- MnAu$_2$(CN)$_8$·8H$_2$O [P$\bar{1}$]: r2SCAN+rVV10 unit cell volume 517.7 Å³, number of formula units Z 1
- D023 MnPd3 [I4/mmm]: r²SCAN unit cell volume (16 atoms) 238.1 Å³
- ZnSnO3 [R-3c]: HSE06 unit cell volume (hexagonal axes) 343.4 Å³, number of formula units Z 6
- AgPCO [P21/m]: r2SCAN+D3(BJ) unit cell volume 152.8 Å³, number of atoms in the cell 8